Crystal & Symmetry & Method & Result \\
\hline
Br2 F1 Ge1 Rb1 & P21/m, #11 & r2SCAN+rVV10 & dNN(Ge–F) 1.80 Å; dNN(Ge–Br) 2.55 Å; dNN(Rb–F) 2.76 Å \\
ZrFeAs & Pnma & r²SCAN & dNN(Fe–As) 2.49 Å; dNN(Zr–As) 2.73 Å \\
Mn3 Sn1 Ta2 & P63/mmc, #194 & r²SCAN & closest Mn–Mn contact distance 2.39 Å; dNN(Mn–Sn) 2.63 Å; dNN(Ta–Mn) 2.98 Å \\
Cs1 I8 Na2 Np1 & P2/m, #10 & r2SCAN+U & dNN(Np–I) 3.00 Å; dNN(Na–I) 3.22 Å; dNN(Cs–I) 3.83 Å \\
Au1 Mg1 Zn1 & Cmcm, #63 & r²SCAN & closest Zn–Zn contact distance 2.60 Å; dNN(Au–Zn) 2.65 Å; dNN(Mg–Au) 2.81 Å \\
Al1 La1 Y4 & P4/mmm, #123 & r²SCAN & dNN(Y–Al) 3.15 Å; closest Y–Y contact distance 3.63 Å; closest La–La contact distance 3.64 Å \\
S2 Se1 Y4 & R-3m, #166 & r²SCAN & dNN(Y–S) 2.71 Å; dNN(Y–Se) 2.92 Å \\
In15 Mg1 Sn4 & P4/mmm, #123 & r²SCAN & closest In–In contact distance 3.17 Å; dNN(Mg–In) 3.17 Å; dNN(In–Sn) 3.18 Å \\
Ag1 C2 Na2 O6 & P21/c, #14 & r²SCAN & dNN(C–O) 1.26 Å; dNN(Ag–O) 2.12 Å; dNN(Na–O) 2.36 Å \\
yttrium thiophosphate & P21/c, #14 & r2SCAN+rVV10 & dNN(P–S) 2.00 Å; dNN(Y–S) 2.73 Å \\
Ba2Ag2Au3 & Cmcm & r²SCAN & closest Au–Au contact distance 2.76 Å; dNN(Ag–Au) 2.82 Å; dNN(Ba–Au) 3.32 Å \\
Cu1 O8 P2 Sn1 & P21/m, #11 & r²SCAN & dNN(P–O) 1.50 Å; dNN(Cu–O) 1.88 Å; dNN(Sn–O) 2.01 Å \\